| Formula | Space group | Method | Result |
|---|---|---|---|
| InVO(PO4) | P-1 | r2SCAN+U | electrons per atom (filled shells, In 5s) 0.9; band centre from the valence band top (filled shells, In 5s) -4.40 eV; electrons per atom (filled shells, In 5p) 0.9; band centre from the valence band top (filled shells, In 5p) -4.00 eV; electrons per atom (filled shells, V 3d) 3.1; band centre from the valence band top (filled shells, V 3d) -2.18 eV |
| monoclinic K3Np2VSe6 | C2/m | r2SCAN+rVV10 | magnetisation 0.070 T |